DFT results

Compound & Space group & Method & Result \\
\hline
orthorhombic Al$_{4}$CuPt & Cmme & PET-OMat-S (machine-learned potential) & volume of the conventional unit cell 379.0 Å³; number of atoms in the cell 24 \\
BiInF6 & R-3 & r²SCAN & volume of the conventional unit cell (hexagonal axes, Z = 3) 395.3 Å³ \\
orthorhombic Th$_{3}$CaP$_{4}$ & Cmmm & r2SCAN+rVV10 & volume of the conventional unit cell (Z = 2) 401.4 Å³ \\
orthorhombic MoNb$_{2}$O$_{8}$ & Cmm2 & HSE06 & volume of the conventional unit cell (22 atoms) 304.4 Å³; volume per atom 13.84 Å³ \\
tetragonal TiSiO$_{4}$ & I$\bar{4}$m2 & r²SCAN & volume of the conventional unit cell (Z = 2) 246.3 Å³ \\
monoclinic WNbO$_{2}$Br$_{4}$ & Cm & r2SCAN+rVV10 & volume of the conventional unit cell 353.1 Å³; number of formula units Z 2 \\
cubic AlNaK$_{2}$H$_{6}$ & Fm$\bar{3}$m & r²SCAN & volume of the conventional unit cell 518.4 Å³; number of formula units Z 4 \\
orthorhombic Ag$_{8}$SiTe$_{6}$ & Pmn2$_{1}$ & r2SCAN+rVV10 & volume of the conventional unit cell (Z = 2) 768.9 Å³; volume per atom 25.63 Å³ \\
hexagonal MoS$_{3}$ & P6$_{3}$ & PET-MAD-S 1.6 (machine-learned potential) & volume of the conventional unit cell (Z = 2) 160.7 Å³; volume per atom 20.09 Å³ \\
rhombohedral VTaLi$_{2}$O$_{6}$ & R3 & PET-OMat-S (machine-learned potential) & volume of the conventional unit cell (hexagonal axes, Z = 3) 308.6 Å³ \\
Pd3Si & Pnma & revPBE+D3 & volume of the conventional unit cell (Z = 4) 223.4 Å³ \\
C16H14N2O & P21/m & r2SCAN+rVV10 & volume of the conventional unit cell (Z = 2) 614.5 Å³ \\